First-principles data

Q: What does r²SCAN give for In3GaAs4 (I4/mmm) (+1.6% biaxial strain in the (001) plane)?
A: The volume is 23 Å³ per atom.